Calculated properties

According to r2SCAN+rVV10, from the Fermi surface, Sc3Se2S2 (C2/m, no. 12) has a directionally averaged Drude plasma energy of 3.19 eV. According to r2SCAN+rVV10, WMo2S6 (P-6m2, no. 187) has a ΔE_hull of 8 meV atom⁻¹, a cohesive energy of 5.28 eV per atom, a mass density of 5.62 g/cc and a spin-orbit-corrected formation energy per atom of -0.949 eV per atom. According to r2SCAN+U, W2O2(PO4)(P2O7) (P-1) has an incompressibility of 46 GPa. According to r²SCAN, MgRhIn4 (I4/mcm, no. 140) has an In-site V_zz of -10.2 ×10²¹ V/m², an EFG asymmetry parameter η at the In site of 0.79, a magnitude of e²qQ/h at the In site of 191 MHz and a highest ν_NQR(In) of 30.1 MHz. According to r2SCAN + spin-orbit coupling, holes in MgCdSi2As4 (I-4) has a Seebeck coefficient (1e+18 cm⁻³ doping, 600 K) of 610 μV K⁻¹, a Seebeck coefficient (1e+19 cm⁻³ doping, 600 K) of 416 μV K⁻¹, a Seebeck coefficient (1e+20 cm⁻³ doping, 600 K) of 249 μV K⁻¹ and a Seebeck coefficient (1e+21 cm⁻³ doping, 600 K) of 121 μV K⁻¹. At the r²SCAN level, Ni2AgGa2 (P4/mbm) shows a Ga-site V_zz of -6.18 ×10²¹ V/m², an EFG asymmetry parameter η at the Ga site of 0.81, a magnitude of e²qQ/h at the Ga site of 25.6 MHz and a highest ν_NQR(Ga) of 14.1 MHz. According to HSE06, CaFeSi2O6 (C2/c) has a high-frequency relative permittivity of 3.00, a refractive index (RI) of 1.73, an optical anisotropy Δn of 0.029, a reflectivity below the band gap of 0.072 and an optical polarizability of 10.8 Å³ per formula unit. Experiment gives CaFeSi2O6 (C2/c) a refractive index of 1.74 (hedenbergite, at 589 nm, mean refractive index) and a size of the birefringence of 0.027 (hedenbergite, at 589 nm). According to r²SCAN, the (021) surface of Cu3In (Pmmn) has a surface energy of 1.05 J/m2. According to r²SCAN, Ca5Mg4In (P4/mmm, no. 123) has an elastic stiffness constant C11 of 39.7 GPa, an elastic stiffness constant C12 of 22.5 GPa, an elastic stiffness constant C13 of 24.2 GPa, an elastic stiffness constant C33 of 36.5 GPa, an elastic stiffness constant C44 of 31.8 GPa and an elastic stiffness constant C66 of 29.9 GPa. According to HSE06, RbBrF (Fmmm) has a cell volume per atom of 27.6 Å³ per atom. At the r2SCAN+rVV10 shifted to the HSE06 gap level, La2SiAt2 (P-3m1, no. 164) shows a real part of the refractive index at 589 nm with the electric field perpendicular to c of 2.35 and a real part of the refractive index for E ∥ c at 589 nm of 2.85. According to r²SCAN, Zr2Ti4In3 (C2/m, no. 12) has a cell volume per atom of 20.1 Å³ per atom.